chalcopyrite silver thioaluminate | HSE06 hybrid DFT | cell volume (Z = 4): 341.9 Å³
CsHf₂NO₃ (Imm2) | r2SCAN meta-GGA | conventional cell volume (Z = 2): 225.3 Å³